Calculated properties

Calculations on MnCoNi₂ in R3m with MEAM (force field) yield a cell volume (hexagonal axes, Z = 6) of 271.5 Å³.

With SCAN+rVV10, we obtain for AlSb in F-43m a volume of the unit cell (Z = 4) of 234.0 Å³.

Calculations on Pd₂Au₃AgIn₃ in P6̄2m with PET-MAD-S 1.6 (machine-learned potential) yield a unit cell volume of 166.0 Å³ and a number of atoms in the cell of 9.

Calculations on Nb₃Ru₄Cu in I4/mmm with SevenNet-0 (machine-learned potential) yield a conventional cell volume (Z = 2) of 246.8 Å³ and a volume per atom of 15.42 Å³.